When Zn$_{12}$Mg$_5$Sr$_2$ (space group No. 166) is calculated with r²SCAN, the absorption of a small sphere in water (400 to 700 nm) is 12 μm²/μm³ and the absorption of a small sphere in water (700 to 1350 nm) is 2.6 μm²/μm³.
When WMn$_2$ZnN$_4$ (space group No. 82) (temperature: 300, mass of: W, mass: 140.0) is calculated with Boltzmann equation in the hybrid HSE06, with W's mass set to 140, the mean width of the phonons, as a share of their frequency, at 300 K by the Boltzmann equation in HSE06, with one element's mass changed is 0.98 %, the share of the lattice thermal conductivity that is tunnelling between modes at 300 K by the Boltzmann equation in HSE06, with one element's mass changed is 0.37 %, the share of the heat-carrying phonons' scattering that is by four-phonon collisions at 300 K by the Boltzmann equation in HSE06, with one element's mass changed is 7.3 % and the free path beyond which half of the heat is carried at 300 K by the Boltzmann equation in HSE06, with one element's mass changed is 152.3 nm.
We ran r²SCAN on IrPuH$_3$ (space group No. 2) and found that its magnetisation is 1.07 T.
We ran r²SCAN on the (10-11) surface of ScMgAu2Zn2 (space group P-3m1) (ending in half a plane of Sc over Zn) and found that its tensile surface stress averaged over directions is 0.9 N/m.
When conduction-band electrons in pentahydrite (MgSO$_4$·5H$_2$O) is calculated with HSE06 + SOC, the highest power factor over relaxation time (300 K) is 3.0 ×10¹⁰ W/(m K² s), the highest power factor over relaxation time (600 K) is 8.5 ×10¹⁰ W/(m K² s) and the highest power factor over relaxation time (900 K) is 15 ×10¹⁰ W/(m K² s).
We ran r²SCAN on Al$_2$Ir$_2$CoTi$_2$Mg (space group No. 115) and found that its volume is 14 Å³ per atom.
We ran r²SCAN on AmPN$_3$ (space group No. 20) and found that its magnetisation is 0.88 T and its spin polarisation at Fermi level is 100 %.
We ran r²SCAN+U on Mn$_6$O$_5$F$_7$ (space group No. 1) and found that its states at the Fermi level is 0.088 per eV per atom.
When AlInAu$_2$Sc$_2$Li$_2$ (space group No. 115) is calculated with r²SCAN, the energy above hull is 0.0 meV/atom, the cohesive energy is 3.70 eV/atom, the density is 7.72 g/cm³ and the formation energy with spin-orbit coupling is -0.723 eV/atom.
We ran r²SCAN on Zn$_3$PtY$_3$Ge$_2$ (space group No. 189) and found that its interband ε2 (0.5 eV) is 15, its interband ε2 (0.75 eV) is 31, its interband ε2 (1 eV) is 26, its interband ε2 (1.25 eV) is 22, its interband ε2 (1.5 eV) is 17 and its interband ε2 (2 eV) is 19.
We ran r²SCAN on SnScF$_7$ (space group No. 4) (remark: without LO-TO splitting) and found that its top optical phonon is 650 cm⁻¹.
When Cu1 O6 Pt1 Sb1 (space group C2/c, #15) is calculated with r²SCAN+U, the field gradient Vzz (Cu) is -19.2 ×10²¹ V/m², the field gradient's asymmetry (Cu) is 0.12, the quadrupole coupling size (Cu) is 102 MHz, the highest NQR line (Cu) is 51.2 MHz, the field gradient Vzz (Sb) is 8.51 ×10²¹ V/m² and the field gradient's asymmetry (Sb) is 0.07.